Simulation summary

DFT-PBEsol gives Hf2Nb2C3N (space group Pmmm) a softest optical mode frequency at q = 0 (negative if unstable) of 135.2 cm-1, an average linear thermal expansion coefficient at room temperature of 5.590 ppm/K, an average Grüneisen parameter at room temperature of 1.726, an isobaric heat capacity C_p at room temperature of 152.64 J/(mol K) and an entropy at 298.15 K of 154.00 J/(mol K).
PET-OMAD-S (machine-learned potential) gives Be5Hf (space group P6/mmm) a softest optical mode frequency at q = 0 (negative if unstable) of 242.9 cm-1, an average linear thermal expansion coefficient at room temperature of 8.450 ppm/K, an average Grüneisen parameter at room temperature of 1.051, an isobaric heat capacity C_p at room temperature of 104.10 J/(mol K) and an entropy at 298.15 K of 86.94 J/(mol K).
PET-OMAD-S (machine-learned potential) predicts that Ca2PCl (space group R-3m) has a softest optical mode frequency at q = 0 (negative if unstable) of 93.88 cm-1, an average linear thermal expansion coefficient at room temperature of 22.64 ppm/K, a basal-plane linear expansion coefficient α_⊥ at room temperature of 21.62 ppm/K, a CTE ∥ c at room temperature of 24.70 ppm/K, an average Grüneisen parameter at room temperature of 1.577 and an isobaric heat capacity C_p at room temperature of 96.44 J/(mol K).
DFT-PBEsol gives ordered AlP0.4As0.6 (space group I-4m2) a softest optical mode frequency at q = 0 (negative if unstable) of 74.55 cm-1, an average electronic part of the relative permittivity of 9.070, an average linear thermal expansion coefficient at room temperature of 2.894 ppm/K, an average Grüneisen parameter at room temperature of 0.414, an isobaric heat capacity C_p at room temperature of 43.08 J/(mol K) and an entropy at 298.15 K of 51.70 J/(mol K).
DFT-PBEsol gives hcp elemental silver (Ag) (space group P63/mmc) a softest optical mode frequency at q = 0 (negative if unstable) of 72.94 cm-1, an average linear thermal expansion coefficient at room temperature of 17.10 ppm/K, a basal-plane linear expansion coefficient α_⊥ at room temperature of 17.74 ppm/K, a CTE ∥ c at room temperature of 15.84 ppm/K, an average Grüneisen parameter at room temperature of 2.468 and an isobaric heat capacity C_p at room temperature of 25.39 J/(mol K). Experiment gives Ag (Fm-3m) a linear thermal expansion coefficient of 20 10⁻⁶/K (approximate), a linear thermal expansion coefficient of 19.5 10⁻⁶/K (273 to 373 K, mean, from total elongation 0-100 °C), a Grüneisen parameter of 2.47 (thermodynamic identity) and a heat capacity of 25.2 J/(mol K) (293 K, purest). Experiment gives Ag (cubic, Fm-3m) a linear thermal expansion coefficient of 20 10⁻⁶/K (298 K).
DFT-PBEsol gives Ba2PCl (space group R-3m) a softest optical mode frequency at q = 0 (negative if unstable) of 74.76 cm-1, an average linear thermal expansion coefficient at room temperature of 19.83 ppm/K, an average Grüneisen parameter at room temperature of 1.520, an isobaric heat capacity C_p at room temperature of 99.36 J/(mol K) and an entropy at 298.15 K of 171.12 J/(mol K).
DFT (r2SCAN) predicts that CaNiC2 (space group Amm2) has a softest optical mode frequency at q = 0 (negative if unstable) of 216.1 cm-1, an average linear thermal expansion coefficient at room temperature of 9.778 ppm/K, an average Grüneisen parameter at room temperature of 1.306, an isobaric heat capacity C_p at room temperature of 75.48 J/(mol K) and an entropy at 298.15 K of 72.84 J/(mol K).
PET-OMAD-S (machine-learned potential) gives LaAg2Al3 (space group P6/mmm) a softest optical mode frequency at q = 0 (negative if unstable) of 76.76 cm-1, an average linear thermal expansion coefficient at room temperature of 17.81 ppm/K, a basal-plane linear expansion coefficient α_⊥ at room temperature of 18.42 ppm/K, a CTE ∥ c at room temperature of 16.58 ppm/K, an average Grüneisen parameter at room temperature of 2.176 and an isobaric heat capacity C_p at room temperature of 145.92 J/(mol K).
PET-OMAD-S (machine-learned potential) gives Mo6PtAg (space group Pm-3) a softest optical mode frequency at q = 0 (negative if unstable) of 88.17 cm-1, an average linear thermal expansion coefficient at room temperature of 7.333 ppm/K, an average Grüneisen parameter at room temperature of 2.186, an isobaric heat capacity C_p at room temperature of 191.20 J/(mol K) and an entropy at 298.15 K of 260.80 J/(mol K).
DFT-PBEsol gives CaMg2Sb2 (space group P-3m1) (8 GPa) a softest optical mode frequency at q = 0 (negative if unstable) of 92.72 cm-1, an average linear thermal expansion coefficient at room temperature of 8.011 ppm/K, a basal-plane linear expansion coefficient α_⊥ at room temperature of 6.731 ppm/K, a CTE ∥ c at room temperature of 10.57 ppm/K, an average Grüneisen parameter at room temperature of 1.104 and an isobaric heat capacity C_p at room temperature of 116.40 J/(mol K).
DFT (r2SCAN) predicts that Sr2CuO2Br (space group R-3m) has a softest optical mode frequency at q = 0 (negative if unstable) of 57.61 cm-1, an average linear thermal expansion coefficient at room temperature of 11.48 ppm/K, an average Grüneisen parameter at room temperature of 1.098, an isobaric heat capacity C_p at room temperature of 133.44 J/(mol K) and an entropy at 298.15 K of 192.24 J/(mol K).
DFT (r2SCAN) gives Mg2Sc6O (space group Fm-3m) a softest optical mode frequency at q = 0 (negative if unstable) of 60.36 cm-1, an average linear thermal expansion coefficient at room temperature of 10.61 ppm/K, an average Grüneisen parameter at room temperature of 1.126, an isobaric heat capacity C_p at room temperature of 214.47 J/(mol K) and an entropy at 298.15 K of 260.01 J/(mol K).
DFT (r2SCAN) gives VW (space group Fd-3m) a softest optical mode frequency at q = 0 (negative if unstable) of 192.1 cm-1, an average linear thermal expansion coefficient at room temperature of 5.608 ppm/K, an average Grüneisen parameter at room temperature of 1.622, an isobaric heat capacity C_p at room temperature of 47.50 J/(mol K) and an entropy at 298.15 K of 57.82 J/(mol K).
PET-OMAD-S (machine-learned potential) gives CsMg4As3 (space group P4/mmm) a softest optical mode frequency at q = 0 (negative if unstable) of 41.83 cm-1, an average linear thermal expansion coefficient at room temperature of 19.58 ppm/K, a basal-plane linear expansion coefficient α_⊥ at room temperature of 8.661 ppm/K, a CTE ∥ c at room temperature of 41.41 ppm/K, an average Grüneisen parameter at room temperature of 1.021 and an isobaric heat capacity C_p at room temperature of 190.16 J/(mol K).
PET-OMAD-S (machine-learned potential) gives ordered Ga0.2Sc0.4In0.4N (space group C2/m) a softest optical mode frequency at q = 0 (negative if unstable) of 113.0 cm-1, an average linear thermal expansion coefficient at room temperature of 11.32 ppm/K, an average Grüneisen parameter at room temperature of 2.163, an isobaric heat capacity C_p at room temperature of 41.56 J/(mol K) and an entropy at 298.15 K of 42.40 J/(mol K).
PET-OMAD-S (machine-learned potential) gives Hf4CN3 (space group Pmmm) a softest optical mode frequency at q = 0 (negative if unstable) of 114.7 cm-1, an average linear thermal expansion coefficient at room temperature of 6.170 ppm/K, an average Grüneisen parameter at room temperature of 1.721, an isobaric heat capacity C_p at room temperature of 156.16 J/(mol K) and an entropy at 298.15 K of 171.20 J/(mol K).
DFT (r2SCAN) gives ScGe2NbO6 (space group Amm2) a softest optical mode frequency at q = 0 (negative if unstable) of 99.77 cm-1, an average linear thermal expansion coefficient at room temperature of 4.766 ppm/K, an average Grüneisen parameter at room temperature of 0.533, an isobaric heat capacity C_p at room temperature of 196.5 J/(mol K) and an entropy at 298.15 K of 212.6 J/(mol K).
DFT-PBEsol gives W2NiB2 (space group Immm) a softest optical mode frequency at q = 0 (negative if unstable) of 160.1 cm-1, an average linear thermal expansion coefficient at room temperature of 5.492 ppm/K, an average Grüneisen parameter at room temperature of 1.787, an isobaric heat capacity C_p at room temperature of 99.25 J/(mol K) and an entropy at 298.15 K of 102.15 J/(mol K).
PET-OMAD-S (machine-learned potential) gives D03 Mg3Y a softest optical mode frequency at q = 0 (negative if unstable) of 171.5 cm-1, an average linear thermal expansion coefficient at room temperature of 20.96 ppm/K, an average Grüneisen parameter at room temperature of 1.494, an isobaric heat capacity C_p at room temperature of 96.56 J/(mol K) and an entropy at 298.15 K of 133.92 J/(mol K).
DFT (r2SCAN) gives MgS2 (space group Pnnm) a softest optical mode frequency at q = 0 (negative if unstable) of 92.95 cm-1, an average linear thermal expansion coefficient at room temperature of 10.27 ppm/K, an average Grüneisen parameter at room temperature of 1.070, an isobaric heat capacity C_p at room temperature of 66.21 J/(mol K) and an entropy at 298.15 K of 74.40 J/(mol K).
DFT-PBEsol predicts that GaBAsSb (space group Pmm2) has a softest optical mode frequency at q = 0 (negative if unstable) of 62.99 cm-1, an average linear thermal expansion coefficient at room temperature of 6.170 ppm/K, an average Grüneisen parameter at room temperature of 0.843, an isobaric heat capacity C_p at room temperature of 86.92 J/(mol K) and an entropy at 298.15 K of 111.20 J/(mol K).
DFT-PBEsol gives Ba2AlBiO6 (space group Fm-3m) a softest optical mode frequency at q = 0 (negative if unstable) of 79.65 cm-1, an average linear thermal expansion coefficient at room temperature of 12.83 ppm/K, an average Grüneisen parameter at room temperature of 2.074, an isobaric heat capacity C_p at room temperature of 214.6 J/(mol K) and an entropy at 298.15 K of 241.2 J/(mol K).
PET-OMAD-S (machine-learned potential) gives HfSnO4 (space group P21/c) a softest optical mode frequency at q = 0 (negative if unstable) of 75.79 cm-1, an average linear thermal expansion coefficient at room temperature of 3.420 ppm/K, an average Grüneisen parameter at room temperature of 0.775, an isobaric heat capacity C_p at room temperature of 115.86 J/(mol K) and an entropy at 298.15 K of 119.88 J/(mol K).
DFT-PBEsol predicts that Bi2Pd (space group Fm-3m) has a softest optical mode frequency at q = 0 (negative if unstable) of 96.36 cm-1, an average linear thermal expansion coefficient at room temperature of 13.05 ppm/K, an average Grüneisen parameter at room temperature of 2.113, an isobaric heat capacity C_p at room temperature of 76.23 J/(mol K) and an entropy at 298.15 K of 144.84 J/(mol K).